Simulation summary

| formula | symmetry | case | functional | result | experiment |
|---|---|---|---|---|---|
| alpha-MnMoO4-type CrVO4 | - | gap: own, wavelength: 400, thickness: 500 | r2SCAN+U | theoretical height of the onset of absorption above the band gap 0.06 eV; theoretical Kane energy of the transition across the least direct gap 0.03 eV; refractive index at 400 nm 2.97; birefringence at 400 nm 0.278 | - |
| Rb2GdScO4 | P2/m, #10 | gap: HSE06, wavelength: 589, thickness: 500 | an independent-particle absorption spectrum (r2SCAN+rVV10, shifted to HSE06's gap) | theoretical height of the onset of absorption above the band gap 0.26 eV; refractive index at 589 nm 1.92; birefringence at 589 nm 0.084 | - |
| KScW2O8 | C2/m, #12 | - | an independent-particle absorption spectrum (r2SCAN, shifted to HSE06's gap) | theoretical height of the onset of absorption above the band gap 0.16 eV; birefringence at 589 nm 0.032; refractive index at 589 nm 2.18 | - |
| Zn2WO4 | Imm2, #44 | gap: G0W0, wavelength: 248, thickness: 500 | an independent-particle absorption spectrum (r2SCAN, shifted to G0W0's gap) | theoretical height of the onset of absorption above the band gap 0.16 eV; refractive index at 248 nm 2.81; birefringence at 248 nm 0.889 | - |
| Ca3Al2O6 | R-3, #148 | - | an independent-particle absorption spectrum (r2SCAN+rVV10, shifted to HSE06's gap) | theoretical height of the onset of absorption above the band gap 0.41 eV; birefringence at 589 nm 0.019; refractive index at 589 nm 1.73 | Ca3Al2O6 (phase not stated): refractive index = 1.71 (at 589 nm, cubic) |